Task: estimate the the RPA on a second structure type (on r2SCAN's orbitals) result for In2SiTe (I-42d, No. 122).
Answer: relative energy of the α-NaFeO2-type form by the RPA 166 meV per atom and absolute RPA energy difference from the α-NaFeO2-type form 166 meV per atom